Within r2SCAN, Te (space group P3121) (at 2 GPa) is found to have a lowest q = 0 optical phonon frequency ν_opt (minus sign if imaginary) of 88.43 cm-1, an isotropically averaged linear thermal expansion coefficient (TEC) at 300 K of 14.15 ×10⁻⁶ K⁻¹, a Gruneisen gamma at 300 K of 1.042, a Cp at 300 K of 24.81 J/(mol K) and a standard entropy at 298.15 K of 48.13 J/(mol K). Measurements on Te (P3121) at ambient pressure find a linear thermal expansion coefficient of 17 10⁻⁶/K (273 to 373 K), a heat capacity of 25.1 J/(mol K) (293 K) and a standard entropy of 49.221 J/(mol K) (298 K). Measurements on Te (trigonal, P3121) at ambient pressure find a Grüneisen parameter of 0.83 (298 K).
Ni8As2P (space group C2/m) was studied in r2SCAN, where its energy above the hull (EAH) equals 34 meV atom⁻¹, its crystal binding energy relative to isolated atoms equals 4.48 eV/atom, its DOS(EF) equals 0.41 per eV per atom, its unrenormalised electronic heat capacity coefficient equals 10.8 mJ/(mol K²) and its crystal density equals 8.64 g cm⁻³.
Within r2SCAN, Pt3Ag2O8 (space group C2/m, #12) is found to have a CV at 50 K of 57 J/(mol K), a CV at 100 K of 110 J/(mol K), a CV at 200 K of 196 J/(mol K), a CV at 298 K of 248 J/(mol K), a CV at 600 K of 302 J/(mol K) and a CV at 1000 K of 316 J/(mol K).
DyIrGe (space group Pnma) was studied in r2SCAN (remark: 4f levels left out), where its energy above the hull (EAH) equals 0.0 meV atom⁻¹, its DOS(EF) equals 0.32 per eV per atom, its unrenormalised electronic heat capacity coefficient equals 2.28 mJ/(mol K²), its crystal density equals 12.76 g cm⁻³ and its SOC-corrected formation energy equals -1.035 eV/atom.
Within r2SCAN, Ag6YCa (space group C2/m, #12) is found to have an energy above the hull (EAH) of 62 meV atom⁻¹, a crystal binding energy relative to isolated atoms of 3.11 eV/atom, a DOS(EF) of 0.44 per eV per atom, an unrenormalised electronic heat capacity coefficient of 8.24 mJ/(mol K²) and a crystal density of 7.97 g cm⁻³.
NiSrN (space group P4_2/mmc, #131) was studied in r²SCAN, harmonic, where its band-edge frequency ratio f_upper/f_lower of the first phononic bandgap calculated with r2SCAN (1 if no gap exists) equals 1.05, its vibrational zero-point energy at the r²SCAN level equals 53.5 meV atom⁻¹ and its r2SCAN vibrational entropy at 298 K equals 75.9 J/(mol K).
CaAg (space group Pm-3m) was studied in r2SCAN, where its energy above the hull (EAH) equals 30 meV atom⁻¹, its crystal binding energy relative to isolated atoms equals 2.75 eV/atom, its DOS(EF) equals 0.78 per eV per atom, its unrenormalised electronic heat capacity coefficient equals 3.66 mJ/(mol K²) and its crystal density equals 4.91 g cm⁻³.
TiSbSe3 (space group Pnma, #62) was studied in r²SCAN+rVV10, where its energy above the hull (EAH) equals 45 meV atom⁻¹, its crystal binding energy relative to isolated atoms equals 4.00 eV/atom, its DOS(EF) equals 0.12 per eV per atom, its unrenormalised electronic heat capacity coefficient equals 1.35 mJ/(mol K²), its crystal density equals 5.52 g cm⁻³ and its SOC-corrected formation energy equals -0.830 eV/atom.
Within r2SCAN, Zn3Au9Mg2 (space group C222, #21) is found to have an energy above the hull (EAH) of 66 meV atom⁻¹, a crystal binding energy relative to isolated atoms of 3.03 eV/atom, a DOS(EF) of 0.27 per eV per atom, an unrenormalised electronic heat capacity coefficient of 9.1 mJ/(mol K²), a crystal density of 13.56 g cm⁻³ and a SOC-corrected formation energy of -0.275 eV/atom.
Within PBEsol+DMFT, Rh2YB2C (space group I4/mmm, #139) is found to have an electronic heat capacity coefficient of 4.308 mJ/(mol K²).
Ga2AgCa2 (space group C2/m, #12) was studied in r2SCAN, where its energy above the hull (EAH) equals 32 meV atom⁻¹, its crystal binding energy relative to isolated atoms equals 3.00 eV/atom, its DOS(EF) equals 0.51 per eV per atom, its unrenormalised electronic heat capacity coefficient equals 6.00 mJ/(mol K²) and its crystal density equals 4.59 g cm⁻³.
Within PBEsol+DMFT, CoCu (space group R-3m) (at 10 GPa) is found to have an electronic heat capacity coefficient of 33.08 mJ/(mol K²).
co-substituted CuSn (Au on 2/10 Cu sites, Al on 1/10 Sn sites) was studied in r2SCAN, where its ΔV/V on formation from the elements equals -2.57 %, its ΔfH equals -0.0847 eV/atom and its energy relative to competing phases equals 0.033 eV/atom.
Within r2SCAN, Pt12Rh3Co (space group P4/mmm, #123) is found to have an energy above the hull (EAH) of 12 meV atom⁻¹, a crystal binding energy relative to isolated atoms of 5.62 eV/atom, a DOS(EF) of 1.24 per eV per atom, an unrenormalised electronic heat capacity coefficient of 46.6 mJ/(mol K²), a crystal density of 18.95 g cm⁻³ and a SOC-corrected formation energy of -0.045 eV/atom.
KCr2O4 (space group P2/m) was studied in r²SCAN+U, where its energy above the hull (EAH) equals 77 meV atom⁻¹, its DOS(EF) equals 0.41 per eV per atom, its unrenormalised electronic heat capacity coefficient equals 6.72 mJ/(mol K²) and its crystal density equals 3.73 g cm⁻³.
ZrTiSe3Te (space group Cm) (at 3 GPa) was studied in PBEsol+DMFT, where its electronic heat capacity coefficient equals 2.814 mJ/(mol K²).
Within r2SCAN, GaZnSc (space group Imm2, #44) is found to have an energy above the hull (EAH) of 43 meV atom⁻¹, a crystal binding energy relative to isolated atoms of 3.35 eV/atom, a DOS(EF) of 0.45 per eV per atom, an unrenormalised electronic heat capacity coefficient of 3.15 mJ/(mol K²) and a crystal density of 5.76 g cm⁻³.
Within r2SCAN, Ga2Au2Ca (space group I4/mmm, #139) is found to have an energy above the hull (EAH) of 28 meV atom⁻¹, a crystal binding energy relative to isolated atoms of 3.50 eV/atom, a DOS(EF) of 0.44 per eV per atom, an unrenormalised electronic heat capacity coefficient of 5.20 mJ/(mol K²), a crystal density of 9.30 g cm⁻³ and a SOC-corrected formation energy of -0.598 eV/atom.
Rh5IrPt6 (space group Immm) was studied in r2SCAN, where its energy above the hull (EAH) equals 36 meV atom⁻¹, its crystal binding energy relative to isolated atoms equals 5.70 eV/atom, its DOS(EF) equals 1.55 per eV per atom, its unrenormalised electronic heat capacity coefficient equals 43.9 mJ/(mol K²), its crystal density equals 17.88 g cm⁻³ and its SOC-corrected formation energy equals -0.012 eV/atom.
Within r2SCAN, Pd3Ti2Sc (space group Cmmm, #65) is found to have an energy above the hull (EAH) of 71 meV atom⁻¹, a crystal binding energy relative to isolated atoms of 4.89 eV/atom, a DOS(EF) of 0.82 per eV per atom, an unrenormalised electronic heat capacity coefficient of 11.58 mJ/(mol K²) and a crystal density of 7.71 g cm⁻³.
amorphous Hf0.85Si0.15O1.405N0.396 was studied in r²SCAN+rVV10 (remark: a learned potential made the glass), where its vibrational entropy at 300 K equals 2.33 k_B per atom and its E_ZPE equals 73.2 meV atom⁻¹.
Within PBEsol+DMFT, TaNbB4 (space group Pmmm) is found to have an electronic heat capacity coefficient of 4.980 mJ/(mol K²).
Within PBEsol+DMFT, Ta2NbAsN2 (space group Amm2) is found to have an electronic heat capacity coefficient of 0.768 mJ/(mol K²).
Within PBEsol+DMFT, Ti4S5O (space group C2, #5) is found to have an electronic heat capacity coefficient of 20.26 mJ/(mol K²).
Al3ZnAg3 (space group R3m, #160) was studied in r2SCAN, where its energy above the hull (EAH) equals 86 meV atom⁻¹, its crystal binding energy relative to isolated atoms equals 2.93 eV/atom, its DOS(EF) equals 0.21 per eV per atom, its unrenormalised electronic heat capacity coefficient equals 3.43 mJ/(mol K²) and its crystal density equals 6.51 g cm⁻³.
In2Pt3As (space group Cmcm, #63) was studied in r2SCAN, where its energy above the hull (EAH) equals 44 meV atom⁻¹, its crystal binding energy relative to isolated atoms equals 4.67 eV/atom, its DOS(EF) equals 0.34 per eV per atom, its unrenormalised electronic heat capacity coefficient equals 4.86 mJ/(mol K²), its crystal density equals 12.87 g cm⁻³ and its SOC-corrected formation energy equals -0.522 eV/atom.
YCuGa5 (space group P4/mmm) was studied in r2SCAN, where its energy above the hull (EAH) equals 55 meV atom⁻¹, its crystal binding energy relative to isolated atoms equals 3.51 eV/atom, its DOS(EF) equals 0.34 per eV per atom, its unrenormalised electronic heat capacity coefficient equals 5.67 mJ/(mol K²) and its crystal density equals 6.65 g cm⁻³.
NbW2S5Te (space group P3m1, #156) was studied in PBEsol+DMFT, where its electronic heat capacity coefficient equals 7.119 mJ/(mol K²).
Within PBEsol+DMFT, Ni2CoSe4 (space group C2/m, #12) (+1% equibiaxial strain in (010)) is found to have an electronic heat capacity coefficient of 13.580 mJ/(mol K²).
ScPd6Sn (space group P4/mmm) was studied in r2SCAN, where its energy above the hull (EAH) equals 1 meV atom⁻¹, its crystal binding energy relative to isolated atoms equals 4.67 eV/atom, its DOS(EF) equals 0.30 per eV per atom, its unrenormalised electronic heat capacity coefficient equals 5.60 mJ/(mol K²), its crystal density equals 10.51 g cm⁻³ and its SOC-corrected formation energy equals -0.679 eV/atom.
Within PBEsol+DMFT, titanium(II) sulfide (TiS) (space group P-6m2, #187) is found to have an electronic heat capacity coefficient of 0.848 mJ/(mol K²).
FeAg2GeS4 (space group I-4, #82) was studied in r2SCAN, where its S_vib(50 K) equals 48.0 J/(mol K), its S_vib(100 K) equals 108.8 J/(mol K), its S_vib(200 K) equals 206.4 J/(mol K), its S_vib(298 K) equals 276.0 J/(mol K), its S_vib(600 K) equals 408.8 J/(mol K) and its S_vib(1000 K) equals 509.6 J/(mol K).